r2SCAN+rVV10 gives Ac3K4PaS8 (R-3m, No. 166) a formation energy of -2.05 eV/atom.
DFT (r2SCAN) gives Cu4Au3Ga2 (C2/m) a mean Bader basin volume (Cu) of 11.9 Å³, a mean Bader basin volume (Au) of 19.1 Å³ and a mean Bader basin volume (Ga) of 12.6 Å³.
optPBE-vdW predicts that HfAuAl (P-6m2) has a volume of 18.4 Å³/atom.
hybrid DFT (HSE06) predicts that C12H14N2O2S4 (P21/c, No. 14) has a computed band gap of 2.05 eV.
r2SCAN with spin–orbit coupling gives CdZn4Te5 (P3m1) a undoped carriers of each sign (600 K) of 9e+13 per cm³ and a undoped carriers of each sign (900 K) of 8.7e+15 per cm³.
DFT (r2SCAN) gives CuAlGeS4 (I-4) (remark: signs depend on the cell's orientation) a second-harmonic coefficient (d31) of 12.0 pm/V and a second-harmonic coefficient (d14) of 11.4 pm/V.
DFT (r2SCAN) predicts that Mg3NiPd2 (P-3m1, No. 164) has a formation energy of -0.49 eV/atom.
DFT (r2SCAN) gives FeIr6W (P4/mmm, No. 123) a states at Fermi level with spin-orbit coupling of 0.65 per eV per atom and a cohesive energy with spin-orbit coupling of 6.58 eV/atom.
DFT (r2SCAN) predicts that the (001) surface of B33 HfPt (Cmcm) (ending in HfPt over HfPt) has a surface energy of 2.18 J/m2.
DFT (r2SCAN) predicts that Ag4Al3Ca2Zn (P-4m2, No. 115) has a colour CIELAB (L*) of 90, a colour CIELAB (a*) of 0.00, a colour CIELAB (b*) of 5 and a colour CIELAB (C*) of 5.
r2SCAN+rVV10 predicts that a film of CuAl2(211) (I4/mcm) on Y2GeO5(20-1) (C2/c) has a shortest distance across of 1.80 Å and an interface dipole of 1.08 eV.
r2SCAN shifted to the HSE06 gap predicts that HKO3Te (P-1, No. 2) has a refractive index at long wavelengths of 1.74, an electronic permittivity of 3.04, a refractive index at 589 nm of 1.78, a birefringence at long wavelengths of 0.115, a birefringence at 589 nm of 0.128 and a Abbe number of 31.